Calculated properties

TaInS2Se2 (space group No. 14)
functional: SevenNet-0 (machine-learned potential)
unit cell volume: 268.3 Å³
number of formula units Z: 2

Ga3Cu2Ta (space group No. 123)
functional: PBEsol
unit cell volume: 85.42 Å³
number of atoms in the cell: 6

PrZrIr (space group Pnma)
functional: r²SCAN
unit cell volume (12 atoms): 286.1 Å³

AlZrNi2 (space group No. 194)
functional: r²SCAN
unit cell volume (Z = 2): 115.8 Å³

MgCaBaTe3 (space group No. 63)
functional: r²SCAN
unit cell volume: 839.5 Å³
number of formula units Z: 4

FeCr2S4 (iron chromium sulfide) (space group No. 12)
functional: r²SCAN+rVV10
unit cell volume: 229.5 Å³
number of atoms in the cell: 14

CoIr2Fe (space group No. 59)
functional: PBEsol
unit cell volume (8 atoms): 97.82 Å³

PtRu2 (space group No. 187)
functional: PET-OMat-S (machine-learned potential)
unit cell volume: 86.40 Å³
number of atoms in the cell: 6

BiMg6SbN (space group No. 216)
functional: PBEsol
unit cell volume: 712.4 Å³
number of formula units Z: 4

Al5Ga8Zn (space group No. 82)
functional: r²SCAN
unit cell volume (Z = 2): 509.6 Å³

Cu2C2N3H2Br2 (space group No. 15)
functional: r²SCAN
unit cell volume: 638.9 Å³
number of formula units Z: 4

HgAu2Cl3I (space group No. 1)
functional: r²SCAN
unit cell volume (Z = 1): 214.9 Å³

Os2Mn2YLaP4 (space group No. 21)
functional: PBEsol
unit cell volume: 308.9 Å³
number of atoms in the cell: 20

2H-TaSe2 (space group P63/mmc)
functional: r²SCAN
unit cell volume: 140.5 Å³
number of atoms in the cell: 6

SbGaAl2N4 (space group No. 111)
functional: PET-OMAD-S (machine-learned potential)
unit cell volume: 100.8 Å³
number of atoms in the cell: 8
volume per atom: 12.60 Å³

CsHS (space group P21/m)
functional: BEEF-vdW
unit cell volume: 200.2 Å³
number of atoms in the cell: 6